Task: estimate the r2SCAN+rVV10 result for Ag4CdCl8 in #148.
Answer: E_above_hull 50 meV/atom, cohesive energy per atom 2.66 eV per atom, DOS at the Fermi level 0.59 per eV per atom, unenhanced Sommerfeld coefficient γ 18.2 mJ/(mol K²) and theoretical density 4.50 g cm⁻³

Q: What does r2SCAN give for Sc3IrCu in #63?
A: The E_above_hull is 57 meV/atom, the cohesive energy per atom is 5.20 eV per atom, the DOS at the Fermi level is 0.66 per eV per atom, the unenhanced Sommerfeld coefficient γ is 7.80 mJ/(mol K²), the theoretical density is 6.94 g cm⁻³ and the formation energy with SOC is -0.577 eV per atom.

Q: What does r2SCAN give for Sr2Au6Si3 in #189?
A: The E_above_hull is 33 meV/atom, the cohesive energy per atom is 3.98 eV per atom, the DOS at the Fermi level is 0.46 per eV per atom, the unenhanced Sommerfeld coefficient γ is 11.9 mJ/(mol K²), the theoretical density is 10.47 g cm⁻³ and the formation energy with SOC is -0.532 eV per atom.

Q: What does r2SCAN give for MgZr2Au2 in P4/mbm?
A: The E_above_hull is 17 meV/atom, the cohesive energy per atom is 4.52 eV per atom, the DOS at the Fermi level is 0.62 per eV per atom, the unenhanced Sommerfeld coefficient γ is 7.30 mJ/(mol K²), the theoretical density is 9.71 g cm⁻³ and the formation energy with SOC is -0.575 eV per atom.

Task: estimate the r2SCAN result for Hf2Rh2In in P4/mbm.
Answer: E_above_hull 27 meV/atom, cohesive energy per atom 5.98 eV per atom, DOS at the Fermi level 0.56 per eV per atom, unenhanced Sommerfeld coefficient γ 6.55 mJ/(mol K²), theoretical density 12.27 g cm⁻³ and formation energy with SOC -0.786 eV per atom

Task: estimate the r2SCAN result for Pd9Al2Te in #123.
Answer: E_above_hull 57 meV/atom, cohesive energy per atom 4.33 eV per atom, DOS at the Fermi level 0.65 per eV per atom, unenhanced Sommerfeld coefficient γ 18.5 mJ/(mol K²), theoretical density 10.36 g cm⁻³ and formation energy with SOC -0.466 eV per atom

Q: What does r2SCAN give for SrPt6P2 in #205?
A: The E_above_hull is 0.0 meV/atom, the cohesive energy per atom is 5.49 eV per atom, the DOS at the Fermi level is 0.36 per eV per atom, the unenhanced Sommerfeld coefficient γ is 7.65 mJ/(mol K²), the theoretical density is 14.2 g cm⁻³ and the formation energy with SOC is -0.708 eV per atom.

Q: What does r2SCAN give for Sc3Ru3Ge2B in #189?
A: The E_above_hull is 0.0 meV/atom, the cohesive energy per atom is 5.82 eV per atom, the DOS at the Fermi level is 0.29 per eV per atom, the unenhanced Sommerfeld coefficient γ is 6.21 mJ/(mol K²) and the theoretical density is 7.38 g cm⁻³.

Q: What does r2SCAN give for V3Cr4Mn in #123?
A: The E_above_hull is 49 meV/atom, the cohesive energy per atom is 3.91 eV per atom, the DOS at the Fermi level is 0.66 per eV per atom, the unenhanced Sommerfeld coefficient γ is 12.40 mJ/(mol K²) and the theoretical density is 6.66 g cm⁻³.

Task: estimate the r2SCAN+rVV10 result for Sc3C2 in #166.
Answer: E_above_hull 52 meV/atom, cohesive energy per atom 6.21 eV per atom, DOS at the Fermi level 0.26 per eV per atom, unenhanced Sommerfeld coefficient γ 3.10 mJ/(mol K²) and theoretical density 3.17 g cm⁻³

Task: estimate the r2SCAN result for NiRhPd in I4mm.
Answer: E_above_hull 38 meV/atom, cohesive energy per atom 4.70 eV per atom, DOS at the Fermi level 0.90 per eV per atom, unenhanced Sommerfeld coefficient γ 6.39 mJ/(mol K²) and theoretical density 11.16 g cm⁻³

Q: What does r2SCAN+rVV10 give for Ca3Y4Te8 in C2/m?
A: The E_above_hull is 22 meV/atom, the cohesive energy per atom is 4.69 eV per atom, the DOS at the Fermi level is 0.28 per eV per atom, the unenhanced Sommerfeld coefficient γ is 9.9 mJ/(mol K²), the theoretical density is 5.22 g cm⁻³ and the formation energy with SOC is -1.742 eV per atom.